DFT-r2SCAN gives BSb$_3$N (space group P321, no. 150) (wavelength: 633, thickness: 10) a mean absorption of a small sphere in water from 400 to 700 nm of 13.5 μm² per μm³, a mean absorption of a small sphere in water from 700 to 1350 nm of 3.1 μm² per μm³ and a mean ε2 of the transitions between bands from 800 to 2500 nm of 73.0.